Computed values

In2Ge2Ga2TeSe5 [Amm2] by PET-MAD-S 1.6 (machine-learned potential) → unit cell volume 572.0 Å³, number of formula units Z 2
TiMoAl2 [P21/m] by r²SCAN → unit cell volume (Z = 2) 123.4 Å³